When Al2TeSe (space group R3m) is calculated with optB86b-vdW, the unit cell volume (hexagonal axes) is 336.9 Å³, the number of formula units Z is 3 and the volume per atom is 28.07 Å³.
When cubic Rh3Sn (space group Pm-3m) is calculated with PET-OMAD-S (machine-learned potential), the unit cell volume is 59.46 Å³, the number of formula units Z is 1 and the volume per atom is 14.87 Å³.
We ran SG4 on Ge4RuP4 (space group P1) and found that its volume of the unit cell is 159.4 Å³ and its number of formula units Z is 1.
When tetragonal IrCoNiAl3 (space group P4mm) is calculated with DFT (PBEsol), the volume of the unit cell is 73.13 Å³ and the number of formula units Z is 1.
We ran MACE-MPA-0 (machine-learned potential) on cubic Mg3SnO (space group Pm-3m) and found that its volume of the unit cell (5 atoms) is 81.71 Å³.
We ran DFT (PBE) on tetragonal Pb5SeTe4 (space group I4/mmm) and found that its volume of the unit cell is 687.7 Å³ and its number of formula units Z is 2.
When rhombohedral Zr2CSn (space group R-3m) is calculated with DFT (PBEsol), the volume of the unit cell (hexagonal axes) is 212.7 Å³, the number of formula units Z is 3 and the volume per atom is 17.72 Å³.
When trigonal ordered TaW0.5Mo0.5Se4 (space group P3m1) is calculated with optB88-vdW, the volume of the unit cell is 266.2 Å³ and the number of atoms in the cell is 12.
We ran PET-OMat-S (machine-learned potential) on monoclinic Mg4La2AuAg (space group Pm) and found that its cell volume is 602.2 Å³ and its number of atoms in the cell is 24.
We ran HSE06 hybrid DFT on orthorhombic CsTmZnTe3 (space group Cmcm) and found that its conventional cell volume (Z = 4) is 877.0 Å³.
We ran r2SCAN+rVV10 on monoclinic BaAgAuBi2 (space group P21/m) and found that its conventional cell volume (Z = 2) is 285.3 Å³ and its volume per atom is 28.53 Å³.
When Cu7Ge (space group Fm-3m) is calculated with r2SCAN meta-GGA, the volume of the conventional unit cell (Z = 4) is 379.8 Å³.
When cubic SnSi2 (space group Fm-3m) is calculated with PET-OMat-S (machine-learned potential), the unit cell volume (12 atoms) is 286.7 Å³.
When Cs2S (space group P63/mmc) is calculated with MACE-MPA-0 (machine-learned potential), the unit-cell volume (6 atoms) is 237.6 Å³.
When rhombohedral ordered Mg0.4Cd0.2Zn0.4O (space group R3m) is calculated with PET-OMAD-S (machine-learned potential), the volume of the conventional unit cell (hexagonal axes) is 379.0 Å³, the number of atoms in the cell is 30 and the volume per atom is 12.63 Å³.
We ran r2SCAN meta-GGA on cubic KLiBaCaH6 (space group F-43m) and found that its conventional cell volume is 600.8 Å³ and its number of formula units Z is 4.